Simulation summary

formula  symmetry  system  method  electronic heat capacity coefficient γ [mJ/(mol K²)]
Fe3Ta2Zr  P4/mmm, No. 123  (001)-plane biaxial strain: -1.2%  PBEsol+DMFT  37.260
InCoGe  P4/nmm, No. 129  -  PBEsol+DMFT  10.371
Ti3Te4  R-3, No. 148  -  PBEsol+DMFT  19.292
ordered Ta0.5Nb1.5Mn  Fmm2, No. 42  -  PBEsol+DMFT  14.220
BaFe2Si2  I4/mmm  -  PBEsol+DMFT  11.070
Ti8CO  Fm-3m, No. 225  -  PBEsol+DMFT  32.25
FeY6As2  P-62m, No. 189  -  PBEsol+DMFT  30.033
Ti2Hf2O  P4/mmm, No. 123  -1% strain applied along the [110] axis  PBEsol+DMFT  10.120